r²SCAN run on GaPd₈Sb₂ (C2/m) finished: per-atom electron population of the occupied Sb(5s) states = 1.5, centre of gravity of the occupied Sb 5s states with respect to the Fermi energy = -10.30 eV, per-atom electron population of the occupied Sb(5p) states = 3.2, centre of gravity of the occupied Sb 5p states with respect to the Fermi energy = -4.52 eV